DFT results

ZnCo2Hf (P4/mmm) by DFT (r2SCAN) => nearest-neighbour bond length d(Co–Zn) 2.60 angstrom, nearest-neighbour bond length d(Hf–Co) 2.60 angstrom
K2Ni(SO4)2·6H2O (P21/c) by r2SCAN+U => nearest-neighbour bond length d(H–O) 0.98 angstrom, nearest-neighbour bond length d(S–O) 1.48 angstrom, nearest-neighbour bond length d(Ni–O) 2.02 angstrom, nearest-neighbour bond length d(K–O) 2.71 angstrom
ordered SrGa1.5Al2.5 (Ibam) by DFT (r2SCAN) => nearest-neighbour bond length d(Ga–Al) 2.56 angstrom, nearest-neighbour bond length d(Sr–Ga) 3.33 angstrom
Ru4NdB4 (I4_1/acd) by DFT (r2SCAN) => B–B nearest-neighbor distance 1.82 angstrom, nearest-neighbour bond length d(Ru–B) 2.14 angstrom, nearest-neighbour bond length d(Nd–Ru) 2.95 angstrom
TaGdO4 (Cmc2_1) by DFT (r2SCAN) => nearest-neighbour bond length d(Ta–O) 1.88 angstrom, nearest-neighbour bond length d(Gd–O) 2.26 angstrom
C8H8Cl2CoN2S2 (C2/c) by r2SCAN+rVV10 => nearest-neighbour bond length d(N–H) 1.02 angstrom, nearest-neighbour bond length d(H–C) 1.08 angstrom, nearest-neighbour bond length d(N–C) 1.32 angstrom, C–C nearest-neighbor distance 1.39 angstrom, nearest-neighbour bond length d(C–S) 1.70 angstrom, nearest-neighbour bond length d(Co–Cl) 2.24 angstrom
PdCoSr2O5 (Cmc2_1) by r2SCAN+U => nearest-neighbour bond length d(Co–O) 1.88 angstrom, nearest-neighbour bond length d(Pd–O) 2.04 angstrom, nearest-neighbour bond length d(Sr–O) 2.44 angstrom
Pt12RhMn3 (P4/mmm) by DFT (r2SCAN) => nearest-neighbour bond length d(Mn–Pt) 2.76 angstrom, Pt–Pt nearest-neighbor distance 2.76 angstrom, nearest-neighbour bond length d(Rh–Pt) 2.76 angstrom
Hf4InN2S (P-6m2) by DFT (r2SCAN) => nearest-neighbour bond length d(Hf–N) 2.23 angstrom, nearest-neighbour bond length d(Hf–S) 2.61 angstrom, nearest-neighbour bond length d(In–Hf) 3.07 angstrom
ThLiNaBr6 (P-31c) by r2SCAN+rVV10 => nearest-neighbour bond length d(Li–Br) 2.74 angstrom, nearest-neighbour bond length d(Th–Br) 2.84 angstrom, nearest-neighbour bond length d(Na–Br) 2.95 angstrom
Sc4Ni2RhCu (R-3m) by DFT (r2SCAN) => nearest-neighbour bond length d(Sc–Ni) 2.74 angstrom, nearest-neighbour bond length d(Sc–Cu) 2.76 angstrom, nearest-neighbour bond length d(Sc–Rh) 2.76 angstrom
NpSrO3 (Imma) by r2SCAN+U => nearest-neighbour bond length d(Np–O) 2.24 angstrom, nearest-neighbour bond length d(Sr–O) 2.49 angstrom
AlIrTi4 (C2/m) by DFT (r2SCAN) => nearest-neighbour bond length d(Ti–Ir) 2.68 angstrom, nearest-neighbour bond length d(Ti–Al) 2.75 angstrom
C8H8O2 (P2_1/c) by r2SCAN+rVV10 => nearest-neighbour bond length d(H–O) 0.99 angstrom, nearest-neighbour bond length d(C–H) 1.08 angstrom, nearest-neighbour bond length d(C–O) 1.23 angstrom, C–C nearest-neighbor distance 1.38 angstrom
NbVAs (Pnma) by DFT (r2SCAN) => nearest-neighbour bond length d(V–As) 2.46 angstrom, nearest-neighbour bond length d(Nb–As) 2.65 angstrom
BaAu3Bi (C2/m) by r2SCAN+rVV10 => Au–Au nearest-neighbor distance 2.66 angstrom, nearest-neighbour bond length d(Au–Bi) 2.93 angstrom, nearest-neighbour bond length d(Ba–Au) 3.33 angstrom